Task: estimate the r2SCAN result for YAlO (P4/nmm).
Answer: magnetic moment 0.00 μB per formula unit

Task: estimate the r2SCAN+U result for I$_4$KPu (Cmc2$_1$).
Answer: magnetic moment 0.00 μB per formula unit

Task: estimate the r2SCAN result for AgO$_6$Pt$_3$ (R-3m).
Answer: magnetic moment 0.00 μB per formula unit

Task: estimate the r2SCAN result for PSSc (Pnma).
Answer: magnetic moment 0.00 μB per formula unit

Q: What does PBE give for Cs$_3$F$_6$Mo (R-3m)?
A: The magnetic moment is 3.0 μB per formula unit.

Q: What does vdW-DF2 give for Co$_4$Ni (C2/m) (remark: another spin order may be lower)?
A: The magnetic moment is 7.04 μB per formula unit.

Q: What does r2SCAN give for C$_2$In$_2$Nb$_3$ (P-3m1)?
A: The magnetic moment is 0.00 μB per formula unit.

Q: What does r2SCAN give for CrSSe (C2/m)?
A: The magnetic moment is 0.00 μB per formula unit.

Q: What does r2SCAN+rVV10 give for AlLiS$_4$Si (I-4)?
A: The magnetic moment is 0.00 μB per formula unit.

Task: estimate the r2SCAN result for HgMg$_2$Pd (Fm-3m).
Answer: magnetic moment 0.00 μB per formula unit

Task: estimate the PBEsol result for FeMn$_2$Ni$_4$Pt$_4$ (Immm) (remark: another spin order may be lower).
Answer: magnetic moment 11.81 μB per formula unit

Q: What does PBE give for MnNbP2 (P-3m1) (remark: another spin order may be lower)?
A: The magnetic moment is 1.95 μB per formula unit.

Q: What does r2SCAN give for AlN (Pbam)?
A: The magnetic moment is 0.00 μB per formula unit.

Q: What does PBEsol give for Co$_5$Ti (Cm) (remark: another spin order may be lower)?
A: The magnetic moment is 5.11 μB per formula unit.

Q: What does r2SCAN give for Pd$_2$TlY$_5$ (I4/mcm)?
A: The magnetic moment is 0.68 μB per formula unit.

Task: estimate the BLYP result for 2-MnP$_4$ (P-1).
Answer: magnetic moment 0.00 μB per formula unit

Task: estimate the B1WC result for Ag$_2$Mn$_2$NiO$_6$ (R3) (remark: another spin order may be lower).
Answer: magnetic moment 2.00 μB per formula unit

Task: estimate the r2SCAN result for Co$_2$Ga$_4$Tc (R-3m) (remark: the magnetic order is undecided).
Answer: magnetic moment 0.00 μB per formula unit

Q: What does AM05 give for Mn2N (Pnnm) (remark: another spin order may be lower)?
A: The magnetic moment is 4.18 μB per formula unit.

Q: What does r2SCAN give for P$_3$SbSn$_2$Zn$_2$ (C2)?
A: The magnetic moment is 0.00 μB per formula unit.

Task: estimate the r2SCAN result for Dy3WO6(BO3) (P63) (remark: 4f moments left out).
Answer: magnetic moment 0.00 μB per formula unit

Q: What does HSE06 give for AlO$_6$Sn$_2$Ta (R3)?
A: The magnetic moment is 0.00 μB per formula unit.

Task: estimate the r2SCAN+D4 result for B2OS2 (P-3m1).
Answer: magnetic moment 0.00 μB per formula unit

Task: estimate the r2SCAN+rVV10 result for Al$_3$CdSb$_5$ (C2).
Answer: magnetic moment 0.00 μB per formula unit

Task: estimate the r2SCAN result for Ba$_2$CrKNaO$_{12}$Ru$_2$Ta (Cmme) (remark: the magnetic order is undecided).
Answer: magnetic moment 3.0 μB per formula unit

Q: What does r2SCAN+rVV10 give for Ga2GeS (I-42d)?
A: The magnetic moment is 0.00 μB per formula unit.

Q: What does r2SCAN give for Gd$_3$Lu$_5$O$_{12}$ (P1)?
A: The magnetic moment is 7.0 μB per formula unit.

Task: estimate the r2SCAN+rVV10 result for O$_2$RbSc (P6$_3$/mmc).
Answer: magnetic moment 0.00 μB per formula unit

Task: estimate the vdW-DF3-opt2 result for HgI$_3$Pd (P-1).
Answer: magnetic moment 0.00 μB per formula unit

Task: estimate the r2SCAN+rVV10 result for AgCrSe$_4$V (P4$_1$22).
Answer: magnetic moment 4.15 μB per formula unit

Q: What does r2SCAN+rVV10 give for α-SeTi$_2$?
A: The magnetic moment is 0.00 μB per formula unit.

Q: What does r2SCAN+rVV10 give for Mo4S8I (P2/m)?
A: The magnetic moment is 0.00 μB per formula unit.